DFT results

formula  space group  system  measured  functional  remark  result
La14ZnIn  P4/mmm  -  -  DFT (r2SCAN)  -  density of states at the Fermi energy 1.01 per eV per atom
tetragonal Fe2B(001)/cubic RbI(100)  -  -  -  r2SCAN+rVV10  -  minimum interfacial distance 3.95 angstrom; potential step due to the interface dipole 0.70 eV
CaTiAs2  No. 166  -  -  the relaxation of a second structure type (r2SCAN)  -  DFT bandgap difference (chalcopyrite minus original structure) 0.62 eV; relative volume change on going to the chalcopyrite phase 22.6 %
Zr3FeRh2  P4/mmm  -  -  DFT (r2SCAN)  -  density of states at the Fermi energy 0.71 per eV per atom
C2Cl4S2  No. 14  at 3 GPa  -  rVV10  -  wavenumber of the lowest-lying optical phonon at the Brillouin zone centre (negative if imaginary) 47.49 cm-1
Sr2MgIr  No. 160  -  -  r2SCAN+rVV10  -  perceptual lightness L* 75; a* coordinate in CIELAB color space 8; b* value -1; chroma C* 8
Zn2Si2AsP3  No. 5  Ho at the Zn position (HoZn)  -  r2SCAN with HSE06 band edges  4f levels left out  trap level Et − Ev (0/+1) 1.75 eV; trap depth Ec − Et (0/+1) 0.15 eV
Na5CoO2Te  No. 123  -  -  DFT (r2SCAN)  -  me* 0.76 m₀
CaCdSi2N4  I-4  -  -  HLE17  -  me* 0.34 m₀
Sr2HfS4  No. 61  -  -  hybrid DFT (HSE06)  -  average volume per atom 26 Å^3/atom
α-NaFeO2-type SrHfN2  R-3m  -  -  DFT (r2SCAN)  -  root-mean-square displacement of strontium along the c axis at 298 K 0.069 angstrom; r.m.s. amplitude of thermal vibration of Sr transverse to the c-axis at T = 298 K 0.067 angstrom; root-mean-square displacement of hafnium along the c axis at 298 K 0.058 angstrom; r.m.s. amplitude of thermal vibration of Hf transverse to the c-axis at T = 298 K 0.068 angstrom; root-mean-square displacement of nitrogen along the c axis at 298 K 0.066 angstrom; r.m.s. amplitude of thermal vibration of N transverse to the c-axis at T = 298 K 0.069 angstrom
Ba8Sr7NdBi8In8O48  P1  -  -  DFT (PBEsol)  -  bulk modulus 126 GPa
RbK2Bi  No. 225  -  -  DFT (r2SCAN)  -  average volume per atom 41 Å^3/atom
MgCd3O4  No. 215  -  -  DFT (r2SCAN)  -  wavenumber of the lowest-lying optical phonon at the Brillouin zone centre (negative if imaginary) 79.53 cm-1; average κL at 300 K 10.54 W/mK; mean phonon thermal conductivity κph at 300 K, excluding phonon-isotope scattering 10.94 W/mK
TiS in contact with 6H-SiC(0001)  -  -  -  DFT (r2SCAN)  -  interfacial energy γ 1.22 J/m2
Tl2In3Br5  C2/m  -  -  r2SCAN+rVV10  -  closest In–Br contact distance 3.27 angstrom; closest Tl–Br contact distance 3.30 angstrom
CA6 (CaAl12O19)  No. 194  -  density = 3.79 g/cm³  DFT (r2SCAN)  -  energy above hull (E_hull) 3 meV per atom; cohesive energy per atom 6.41 eV atom⁻¹; calculated density 3.79 g cm⁻³
Mg3BiN  Pm-3m  C on Bi's site  -  r2SCAN with HSE06 band edges  -  300 K emission peak width (FWHM) for capture of a CBM electron by the 0 charge state 0.33 eV
C21H28Cl6O3  P1  -  -  r2SCAN+rVV10  -  energy above hull (E_hull) 166 meV per atom; cohesive energy per atom 4.44 eV atom⁻¹; calculated density 1.58 g cm⁻³
VWPt14  No. 123  -  -  DFT (r2SCAN)  -  total DOS at the Fermi energy calculated with SOC 0.96 per eV per atom; E_coh with spin-orbit coupling 5.50 eV atom⁻¹
KBe4As3  No. 123  -  -  DFT (PBEsol)  -  hole conductivity effective mass (directional harmonic mean) 0.251 m₀; Hill-averaged shear modulus GH 31.14 GPa; Young's modulus E in the Hill approximation 76.90 GPa; elastic modulus C11 143.1 GPa; elastic modulus C12 5.57 GPa
Ba3SnP3  No. 14  hole carriers  -  HSE06 with spin–orbit coupling  -  maximum PF/τ at 300 K 7.8 ×10¹⁰ W/(m K² s); maximum PF/τ at 600 K 17 ×10¹⁰ W/(m K² s); maximum PF/τ at 900 K 22 ×10¹⁰ W/(m K² s)
La5Pb3Se  No. 193  neutral Xe interstitial defect (Xe_i), cell size N_atoms = 36  -  TASK  -  N(E) within ~0.4 eV of EF 0.584 states/eV per atom
C20H16N4O16Yb2  P-1  -  -  r2SCAN+rVV10  -  energy above hull (E_hull) 127 meV per atom; cohesive energy per atom 5.35 eV atom⁻¹; calculated density 2.72 g cm⁻³; formation energy with SOC -0.861 eV atom⁻¹